Within HSE06, Mg3CdZn2Te6 (space group Cm) is found to have an E_f of -0.81 eV atom⁻¹.
TlCu4Se3(102) surface (space group P4/mmm) (Cu termination above Cu and Se) was studied in r2SCAN, where its surface energy σ equals 0.25 J/m2.
Ag2Pt (space group P-3m1) was studied in HSE06, where its average DOS within approximately ±0.4 eV of the Fermi level equals 0.277 states/eV per atom.
Within r2SCAN+rVV10 with HSE06 band edges, a CdBr2 (0001) [P63mc] [4H polytype]/GaAs (111)B [F-43m] stack is found to have a valence band offset ΔEv (positive if lower in GaAs) of -3.68 eV and a conduction band offset ΔEc (positive if lower in GaAs) of -1.10 eV.
BaCuSb (space group P63/mmc) was studied in r2SCAN+rVV10, where its average QTAIM charge of Ba equals 1.30 e, its average QTAIM charge of Cu equals -0.22 e and its average QTAIM charge of Sb equals -1.08 e.
TaW (space group Cmm2) was studied in r2SCAN, where its lattice parameter a equals 3.218 Å, its b equals 4.612 Å, its cell parameter along the c axis equals 13.61 Å, its calculated density equals 17.99 g/cm³ and its nearest-neighbor distance averaged over all atoms equals 2.749 Å.
CePt3Si (space group P4mm) was studied in r2SCAN, where its EFG Vzz (Si) equals -1.75 ×10²¹ V/m² and its ηQ(Si) equals 0.00.
Within r2SCAN+rVV10 shifted to the HSE06 gap, Rb2Se2 (space group P-62m) is found to have an ordinary refractive index at 589 nm of 1.83 and a refractive index at 589 nm for light polarized along c of 2.20.
Within r2SCAN, CoRu3 (space group P-6m2) is found to have a maximum local magnetic moment of 1.82 μ_B, a spontaneous magnetization of 0.37 T, a spin polarization ratio at the Fermi energy (absolute value) of 15 % and an E(lowest non-FM order) − E(FM) of 22 meV per magnetic atom.
A vacancy on the potassium sublattice (V_K) in KErO2 (space group R-3m) was studied in r2SCAN with HSE06 band edges (remark: further charges may be stable; 4f levels left out), where its (0/1-) thermodynamic transition level above the valence band edge equals 0.95 eV and its (0/1-) thermodynamic transition level below the conduction band edge equals 4.69 eV.
Within PBEsol, ZrTiPt2Si2 (space group P-4m2) (-2.4% biaxial strain in the (100) plane, other dimensions held) (remark: doubtful) is found to have an ε(0) of 21.1.
Within HSE06, Zr(AsO4)F (space group C2/m) is found to have a theoretical lowest direct bandgap of 6.53 eV and a theoretical fundamental gap including spin–orbit effects of 6.50 eV.
HfPt5Si (space group P4/mmm) was studied in r2SCAN, where its reflectivity (450 nm) equals 62 %, its reflectivity (550 nm) equals 56 %, its reflectivity (633 nm) equals 59 % and its reflectivity (650 nm) equals 59 %.
Yb3AuIn3Ge2 (space group P-62m) was studied in r2SCAN, where its bulk elastic modulus equals 66 GPa.
a Xe (111) [Fm-3m]/RbLaSe2 (0001) [R-3m] stack was studied in r2SCAN+rVV10 with HSE06 band edges, where its valence band offset ΔEv (positive if lower in RbLaSe2) equals -5.26 eV and its conduction band offset ΔEc (positive if lower in RbLaSe2) equals -1.16 eV.
ZrZnAs2(01-11) surface (space group P3m1) was studied in r2SCAN, where its surface energy σ equals 0.59 J/m2.